compound, symmetry, method, remark, result
hexagonal NaMg6Hf6VB28, P6/m, DFT (r2SCAN), -, volume 10 Å³ per atom
trigonal PtCu5Al4, P3m1, r²SCAN+rVV10, doubtful, D(E) averaged from about 0.2 eV below to about 0.2 eV above E_F 0.367 states/eV per atom
tetragonal CaScPt2, P4/mmm, DFT (r2SCAN), -, Sc 3d orbital occupancy per atom 1.8; occupied Sc 3d band center relative to the Fermi level -3.14 eV; Pt 5d orbital occupancy per atom 9.2; occupied Pt 5d band center relative to the Fermi level -3.35 eV
tetragonal Ta5Cr, P4/mmm, hybrid DFT (HSE06), -, ΔH_f 0.2 eV atom⁻¹